{"formula": "CaVTeO6", "sg": "P-31c, no. 163", "xc": "r²SCAN", "G-modulus [GPa]": 49.1, "modulus of elasticity [GPa]": 128, "Poisson's ratio": 0.31, "D_calc [g/cm^3]": 4.58, "B [GPa]": 99.2, "universal anisotropy index A^U": 1.2}
{"formula": "AgGe2Te3", "sg": "Immm, no. 71", "xc": "r²SCAN+rVV10", "G-modulus [GPa]": 27, "modulus of elasticity [GPa]": 71}
{"formula": "strontium titanium rhodium phosphide SrTiRhP2", "sg": "I-4m2, no. 119", "xc": "r²SCAN", "G-modulus [GPa]": 30.8, "modulus of elasticity [GPa]": 82.1, "Poisson's ratio": 0.33, "D_calc [g/cm^3]": 5.14, "B [GPa]": 78.7, "universal anisotropy index A^U": 0.39}
{"formula": "ordered Hf0.5Zr2.5N2", "sg": "C2/m, no. 12", "xc": "r²SCAN", "G-modulus [GPa]": 95, "modulus of elasticity [GPa]": 245}
{"formula": "Co-Ga compound Co3Ga", "sg": "Pmmn, no. 59", "xc": "r²SCAN", "G-modulus [GPa]": 59.7, "modulus of elasticity [GPa]": 162, "Poisson's ratio": 0.36, "D_calc [g/cm^3]": 9.01, "B [GPa]": 191, "universal anisotropy index A^U": 1.0}
{"formula": "Hf-Ni-Cu compound HfNiCu4", "sg": "F-43m, no. 216", "xc": "r²SCAN", "G-modulus [GPa]": 66.0, "modulus of elasticity [GPa]": 176, "Poisson's ratio": 0.33, "D_calc [g/cm^3]": 10.6, "B [GPa]": 172, "universal anisotropy index A^U": 0.00}
{"formula": "SnGe2N4", "sg": "R-3m, no. 166", "xc": "r²SCAN", "G-modulus [GPa]": 80, "modulus of elasticity [GPa]": 189}
{"formula": "Ca-Au-Ga compound Ca2Au3Ga", "sg": "Cm, no. 8", "xc": "r²SCAN", "G-modulus [GPa]": 20.3, "modulus of elasticity [GPa]": 55.7, "Poisson's ratio": 0.37, "D_calc [g/cm^3]": 9.41, "B [GPa]": 69.1, "universal anisotropy index A^U": 0.66}
{"formula": "ScAlTe3", "sg": "Cmc21", "xc": "r²SCAN", "G-modulus [GPa]": 12, "modulus of elasticity [GPa]": 30}
{"formula": "hafnium nickel antimonide Hf2Ni9Sb", "sg": "P4/mmm, no. 123", "xc": "r²SCAN", "G-modulus [GPa]": 92.4, "modulus of elasticity [GPa]": 239, "Poisson's ratio": 0.29, "D_calc [g/cm^3]": 11.1, "B [GPa]": 194, "universal anisotropy index A^U": 0.21}
{"formula": "calcium nickel indium silicide Ca3NiIn3Si2", "sg": "P-62m, no. 189", "xc": "r²SCAN", "G-modulus [GPa]": 44.0, "modulus of elasticity [GPa]": 107, "Poisson's ratio": 0.22, "D_calc [g/cm^3]": 4.87, "B [GPa]": 63.5, "universal anisotropy index A^U": 0.37}
{"formula": "La4Au3Al", "sg": "Pmm2", "xc": "r²SCAN", "G-modulus [GPa]": 14.0, "modulus of elasticity [GPa]": 39.0, "Poisson's ratio": 0.39, "D_calc [g/cm^3]": 8.66, "B [GPa]": 61.4, "universal anisotropy index A^U": 3.8}